| formula | space group | functional | result |
|---|---|---|---|
| CuNi2(SeO3)2Cl2 | C2/m | r²SCAN+U+rVV10 | unit cell volume 366.9 Å³; number of formula units Z 2; volume per atom 14.11 Å³ |
| PtNiSi₂ | Pmc2₁, #26 | r2SCAN | unit cell volume (Z = 2) 107.7 Å³ |
| alpha-Ca(BH₄)₂ | Fddd, #70 | r2SCAN | cell volume V (Z = 8) 834.2 Å³ |
| MgCuAs | P6̄2m, #189 | r2SCAN | volume of the conventional unit cell 144.8 Å³; number of atoms in the cell 9; volume per atom 16.09 Å³ |